Computed values

We ran hybrid DFT (HSE06) on CsKTlSb (Amm2, orthorhombic) and found that its calculated band gap is 0.65 eV.
When Al7As5Sb2 (R3m, rhombohedral) (at p = 6 GPa) is calculated with optB86b-vdW, the calculated smallest direct gap is 0.869 eV.
We ran DFT (r2SCAN) on Ba4InNb3O12 (Im-3m, cubic) and found that its nearest neighbours (Nb–O) is 1.99 Å, its nearest neighbours (In–O) is 2.15 Å and its nearest neighbours (Ba–O) is 2.92 Å.
We ran r²SCAN+rVV10 on Tl2MgHgI6 (R3, rhombohedral) and found that its volume is 39.2 Å³/atom.
When Na2Cr2TiS6 (C2/m, monoclinic) (evaluated at temperature T = 600 K) is calculated with DFT (r2SCAN), the lattice thermal conductivity within one 100 nm grain (a) is 2.0 W/(m K), the lattice thermal conductivity within one 100 nm grain (b) is 1.8 W/(m K) and the lattice thermal conductivity within one 100 nm grain (c) is 0.77 W/(m K).
We ran hybrid DFT (HSE06) on CsRbKAt3 (C2/m, monoclinic) and found that its calculated band gap is 3.89 eV.
We ran RS-DDH on CaAg2SnSe4 (I-4, tetragonal) and found that its calculated band gap is 1.63 eV.
When Pb2PaMoO6 (C2/m) is calculated with hybrid DFT (HSE06), the sizes of the largest moments within atomic spheres (Mo) is 1.71 μB.
We ran DFT (r2SCAN) on Sc2ZrNi3Al3 (Amm2, orthorhombic) and found that its field gradient Vzz (Sc) is 1.28 ×10²¹ V/m², its field gradient's asymmetry (Sc) is 0.08, its quadrupole coupling size (Sc) is 6.79 MHz, its highest NQR line (Sc) is 1.45 MHz, its field gradient Vzz (Zr) is -3.85 ×10²¹ V/m² and its field gradient's asymmetry (Zr) is 0.71.
When V4GaAl3 (C2/m) is calculated with DFT (r2SCAN), the volume is 14.4 Å³/atom.
When CaB2TeO6 (P-31c) is calculated with DFT (r2SCAN), the magnetic moment is 0.00 μB/atom.
We ran DFT (r2SCAN) on RhSi on an AlGaAs2 (110) substrate and found that its interface energy is 1.23 J/m².
When C20H14Cl2 (P2_1/c, monoclinic) is calculated with r²SCAN+rVV10, the energy above hull is 128 meV/atom, the cohesive energy is 5.31 eV/atom and the density is 1.50 g/cm³.
We ran hybrid DFT (HSE06) on the (0001) surface of Mo2SeS3 (P-6m2) (ending in S over Mo, S, S, Mo, S and Se, from the bulk band edges) and found that its surface electron affinity is 4.42 eV.
We ran RPBE on the (012) surface plane of NiPt3Si4 (P2_1/m, monoclinic) and found that its adsorption energy of H by RPBE is -0.64 eV.
We ran DFT (r2SCAN) on CdMg3S2Te2 (Pm) (+0.75% biaxial strain in the (001) plane) and found that its energy relative to the unstrained cell is 0.823 meV/atom and its mean in-plane stress, positive in tension is 0.607 GPa.
When AlO(OH) (Pmn21) is calculated with revPBE, the elastic constant C33 is 263 GPa, the elastic constant C44 is 127 GPa and the elastic constant C66 is 107 GPa.
When TlMnCrI6 (P312) is calculated with r²SCAN+U+rVV10, the site moments (Mn) is 4.61 μB, the site moments (Cr) is 3.23 μB and the site moments (I) is -0.04 μB.
We ran DFT (r2SCAN) on Y4Ni2C5 (Pmm2, orthorhombic) and found that its bulk modulus is 139 GPa.
We ran DFT (r2SCAN) on Ba2PbSbO6 (C2/m, monoclinic) and found that its magnetic moment is 0.00 μB/atom.
When AgZn2InSe4 (I-42m, tetragonal) is calculated with AMSET without the carriers' screening of phonons (r²SCAN's bands fitted to HSE06's, with spin-orbit coupling), the Seebeck coefficient with 10¹⁹ electrons per cm³ at 900 K by AMSET is -188 μV/K, the rate at which polar phonons scatter electrons in the pure crystal at 900 K is 95.6 per ps and the share of polar phonons in the pure crystal's scattering of electrons at 900 K is 95 %.
We ran DFT-PBEsol on BeSn2ZnTe4 (C2/m, monoclinic) (biaxially strained by -1% in the (001) plane) and found that its longest distance from Be to its first shell of neighbours is 2.723 Å and its strain normal to the (001) plane is 0.912 %.
When VIr3Al2 (P4/mmm, tetragonal) is calculated with DFT (r2SCAN), the mean Bader charge (V) is 1.29 e, the mean Bader charge (Ir) is -1.95 e and the mean Bader charge (Al) is 2.28 e.
We ran DFT (r2SCAN) on the (011) surface plane of Zr7S12 (P-1, triclinic) (top layer 2 S, then 2 Zr and, on the other side, top layer 2 S, then 2 S, 2 Zr, 2 S and 2 Zr) and found that its mean surface energy is 0.63 J/m² and its mean tensile surface stress averaged over directions is 0.6 N/m.
We ran DFT (LDA) on In3SnBi (P2_1/m, monoclinic) and found that its calculated band gap is 0.00 eV.
We ran DFT (r2SCAN) on Ca2RuRh3Si4 (P-4m2, tetragonal) and found that its formation energy is -0.99 eV/atom.
We ran DFT-PBEsol on an In substitutional on vanadium in tetragonal zircon bismuth vanadate (1 out of 6) and found that its lattice constant a is 7.233 Å, its lattice constant c is 6.545 Å, its mean distance from the doped site to its 4 nearest neighbours is 2.022 Å and its change in volume per atom is 0.221 %.
We ran DFT-PBEsol on CsAg2YCl6 (R-3, rhombohedral) and found that its lowest optical phonon at the zone centre (negative if imaginary) is 28.20 cm⁻¹, its mean electronic relative permittivity is 2.944, its long-wavelength refractive index (mean over directions) is 1.716 and its birefringence (extraordinary less ordinary index) is -0.171.
When Se2S (C2, monoclinic) is calculated with r²SCAN and r²SCAN+rVV10, the static dielectric constant is 8.9.
We ran PET-OMat-S (machine-learned potential) on ZnSc3Ru2 (P4/mmm, tetragonal) and found that its elastic constant C44 is 44.59 GPa, its Poisson's ratio (Hill average) is 0.304, its longitudinal speed of sound in a polycrystal is 5.061 km/s, its transverse speed of sound in a polycrystal is 2.685 km/s and its elastic Debye temperature is 344.2 K.
We ran PET-OMat-S (machine-learned potential) on Sr2Cr2OTe2F2 (I4/mmm) (at 12 GPa) and found that its volume is 17.5 Å³/atom.
When a cubic LaTe (100) contact on cubic Rb3AuO (110) is calculated with r²SCAN+rVV10 with HSE06 band edges (remark: this method failed a lab check: a barrier's change between two metals on one substrate), the electron barrier is -0.11 eV and the hole barrier is 1.08 eV.